Calculated properties

[GGA-PBEsol] cubic potassium telluride (K2Te) (space group Fm-3m): computed Eg (direct) = 2.256 eV
[GGA-PBEsol] tetragonal AlNi2Si3 (space group P-4m2): ρ(300 K) for 8 nm × 8 nm wire = 18.5 μΩ-cm
[PBE+D3(BJ)] TiSeTe, sheet, two layers, turned 180°, Se over Te: near-Fermi-level density of states (DOS, window half-width ≈ 0.2 eV) = 0.428 states/eV per atom, interlayer binding energy of the bilayer = 0.359 J/m2
[r2SCAN+U] tetragonal MnO4Te (space group I41md): volume = 11.7 Å^3/atom